## tetragonal Ru<sub>5</sub>Si<sub>3</sub> (P4/mmm)
DFT (r2SCAN) results
total magnetic moment: 0.00 μB/formula unit

## monoclinic CuTh<sub>2</sub>Te<sub>6</sub> (Pm)
r2SCAN+rVV10 results
M<sub>tot</sub> per f.u.: 0.00 Bohr magnetons

## cubic BiBO<sub>3</sub> (bismuth orthoborate) (P2<sub>1</sub>3)
DFT (r2SCAN) results
total spin moment: 0.00 μB per formula unit

## monoclinic HgPbMn<sub>2</sub>Te<sub>4</sub> (C2/m)
DFT (r2SCAN) results
remark: another spin order may be lower
net moment per formula unit: 9.06 μB

## LiYTe2 (P-3m1)
DFT (r2SCAN) results
total spin moment per formula unit: 0.00 μB

## hexagonal Y<sub>2</sub>GaTe (P6<sub>3</sub>/mmc)
r2SCAN+rVV10 results
total spin moment per formula unit: 0.00 μB

## CaY3BiSe3 (Pm-3m)
r2SCAN+rVV10 results
M<sub>tot</sub>: 0.00 μB per formula unit

## orthorhombic ZrFeP (Pnma)
DFT (r2SCAN) results
total magnetic moment per formula unit: 0.00 μB